Calculated properties

GeSbTe₃ in R3m, No. 160, isolated sheet, layer count 3
functional: r2SCAN+rVV10
energy of cleavage: 0.40 J m-2

ScIrS₃ in Pnma, No. 62
functional: r2SCAN meta-GGA
shear modulus: 43 GPa
elastic modulus (E): 116 GPa

Sr3Pd7B2 in R-3m
functional: r2SCAN meta-GGA
interband contribution to ε2 at 0.5 eV: 55
interband contribution to ε2 at 0.75 eV: 48
interband contribution to ε2 at 1 eV: 33
interband contribution to ε2 at 1.25 eV: 25
interband contribution to ε2 at 1.5 eV: 19
interband contribution to ε2 at 2 eV: 15

RuRh₂Al₈ in Immm, No. 71
functional: r2SCAN meta-GGA
ruthenium 4d density of states at the Fermi energy per eV per ruthenium atom: 0.68
rhodium 4d density of states at the Fermi energy per eV per rhodium atom: 0.28
aluminum 3p density of states at the Fermi energy per eV per aluminum atom: 0.16

Rb₂Ag₂MgCl₆ in R3̄m, No. 166
functional: r2SCAN+rVV10
formation energy from the elements: -1.62 eV/atom

MoReSi2 in P21, (100) surface
functional: r2SCAN meta-GGA
surface energy σ: 2.40 J m-2

P6/mmm LaGa2(10-12) on Fd-3m CoCr2O4(100)
functional: r2SCAN+rVV10
remark: this method failed a lab check: work of separation
ideal work of separation: 2.68 J m-2

PbHg2F8 in I-42m
functional: r2SCAN meta-GGA
mean atomic volume: 14.6 A^3/atom

HgCdTe₂ (001) [zincblende (100)] grown on Ba₂PCl (101̄4)
functional: r2SCAN+rVV10 with HSE06 band edges
valence band discontinuity ΔEv (positive if higher in the film): -0.26 eV
conduction band discontinuity ΔEc (positive if higher in the film): -1.64 eV

(112̄0)-oriented Ga₇Te₁₀ surface in R32, No. 155, top layer 2 Te, then 2 Ga and Te, from the bulk band edges
functional: HSE06 hybrid DFT
VBM depth below vacuum: 5.63 eV

LaRhN3 in Cmmm
functional: r2SCAN meta-GGA
elastic stiffness C11: 227 GPa
elastic stiffness C12: 83.6 GPa
elastic stiffness C13: 66.2 GPa
elastic stiffness C22: 276 GPa
elastic stiffness C23: 51.2 GPa
elastic stiffness C33: 161 GPa

La₈Co₄Au in C2/m, No. 12
functional: r2SCAN meta-GGA
mean La Bader volume: 31.8 Å³
mean Co Bader volume: 23.2 Å³
mean Au Bader volume: 33.2 Å³

Sr₂La₂PtZnPb₂ in P4̄m2, No. 115
functional: r2SCAN meta-GGA
mean atomic volume: 29.9 A^3/atom

ZrMo2Mn9 in Cm
functional: r2SCAN meta-GGA
volume dependence of the magnetic moment, ∂ln m/∂ln V: 1.77
bulk modulus: 95.1 GPa

Sr2AlO3 in Immm
functional: r2SCAN meta-GGA
density: 4.77 g/cm³
E_hull (compound itself excluded from the hull): 176 meV per atom
cohesive energy (E_coh): 5.41 eV/atom
Fermi-level density of states: 0.08 per eV per atom

Rb₂CaCe₂Se₆ in C2/m, No. 12
functional: r2SCAN with spin–orbit coupling
VB spin splitting: 0.00 meV
linear spin-splitting coefficient for holes: 0.00 eV Å
spin-orbit-induced spin splitting in the conduction band: 0.00 meV
spin-splitting coefficient αCB: 0.00 eV Å

BaPt₃Si₂ in P6/mmm, No. 191
functional: DFT (PBEsol)
compression modulus: 143 GPa

CoGe₂ in C2/m, No. 12
functional: r2SCAN meta-GGA
Re(ε) at 633 nm: 14
imaginary permittivity ε″ at 633 nm: 24

Ca₂AlSbO₆ in P2₁/c, No. 14, mobile holes (h⁺)
functional: r2SCAN with spin–orbit coupling
thermopower at 300 K for a doping level of 1e+18 cm⁻³: 685 uV/K
thermopower at 300 K for a doping level of 1e+19 cm⁻³: 487 uV/K
thermopower at 300 K for a doping level of 1e+20 cm⁻³: 292 uV/K
thermopower at 300 K for a doping level of 1e+21 cm⁻³: 129 uV/K

CuAl₈ in I4/mmm, No. 139
functional: r2SCAN meta-GGA
density: 3.36 g/cm³
E_hull (compound itself excluded from the hull): 54 meV per atom
cohesive energy (E_coh): 3.64 eV/atom
Fermi-level density of states: 0.34 per eV per atom

Ba₃PtS₂ in Immm, No. 71, 300 K
functional: r2SCAN+rVV10
ω at 50% κph accumulation (100 nm grains): 48 cm⁻¹
ω at 90% κph accumulation (100 nm grains): 102 cm⁻¹

Ti2GaO in R3m
functional: r2SCAN meta-GGA
formation energy from the elements: -1.59 eV/atom

Cmcm Pd3S(001) on Pm-3m RuAl(110)
functional: r2SCAN+rVV10
ideal work of separation: 3.45 J m-2
shortest nearest-neighbor distance across the interface: 2.26 Å
ΔΦ (film relative to the substrate): 0.38 eV

AgPS₃ in C2/m, No. 12
functional: r2SCAN meta-GGA
bulk-to-shear modulus ratio: 2.06
longitudinal wave velocity: 2.79 km/s
sound velocity vT (shear mode): 1.51 km/s
Debye sound velocity vD: 1.69 km/s
Debye temp.: 179 K
theoretical minimum κL: 0.41 W/m·K

Ta₂VMo in Fm3̄m, No. 225
functional: r2SCAN meta-GGA
magnitude of the spin contribution to the vanadium magnetic moment in the presence of SOC: 1.56 Bohr magnetons

BaPd₂Al₂ in I4/mmm, No. 139
functional: r2SCAN meta-GGA
shear modulus: 14 GPa
elastic modulus (E): 37 GPa

CoInTeO6 in P312, electrons
functional: r2SCAN+U with spin–orbit coupling
(PF/τ)_max (300 K): 2.4 ×10¹⁰ W/(m K² s)
(PF/τ)_max (600 K): 6.9 ×10¹⁰ W/(m K² s)
(PF/τ)_max (900 K): 17 ×10¹⁰ W/(m K² s)

ScCl₃ in R3̄, No. 148, 300 K
functional: r2SCAN+rVV10
median phonon group velocity (heat-carrying modes, κ_max direction): 1.9 km/s
median phonon lifetime (heat-carrying modes, κ_max direction): 6.5 ps

La₃O₃Se in R3̄, No. 148
functional: r2SCAN meta-GGA
absolute value of eQV_zz/h at the oxygen nucleus: 0.689 MHz
highest nuclear quadrupole resonance frequency of oxygen: 0.201 MHz
selenium electric field gradient (Vzz): 2.84 ×10²¹ V/m²
Se quadrupolar asymmetry parameter ηQ: 0.00

MgZr₂Zn₂ in P4/mbm, No. 127
functional: r2SCAN meta-GGA
n(Zr 4d) per atom summed over filled states: 3.6
occupied Zr 4d band center relative to the Fermi level: -1.40 eV
n(Zn 3d) per atom summed over filled states: 9.9
occupied Zn 3d band center relative to the Fermi level: -7.25 eV

CePtSn in P6̄2m, No. 189
functional: r2SCAN meta-GGA
compression modulus: 103 GPa

Ba3NbFe2S9 in P-3m1, at 0.5 GPa
functional: HSE06 hybrid DFT
electronic density of states near the Fermi level (within about 0.4 eV): 0.280 states/eV per atom
spin polarisation near the Fermi level: -1.10 %
maximum spin magnetic moment on a single atom: 3.959 Bohr magnetons